crystal & space group & case & theory & magnetic moment [μB/atom] \\
\hline
Ag₂Co₂La₇ & Imm2 & - & DFT (r2SCAN) & 0.00 \\
ScKTe₂ & R-3m & - & r²SCAN+rVV10 & 0.00 \\
GaMg₂BiO₆ & R3 & - & DFT (r2SCAN) & 0.00 \\
SnCuF₆ & P-1 & - & SCAN+rVV10 & 0.12 \\
BaNiSe2O8 & R-3 & - & PBEsol+SOC & 0.17 \\
ZrVS₂Se₂ & P-3m1 & 2 GPa & hybrid DFT (HSE06) & 0.17 \\
B20 CoSi & P213 & - & r²SCAN+D3 & 0.00 \\
NiSc₃C₄ & Immm & - & DFT (r2SCAN) & 0.00 \\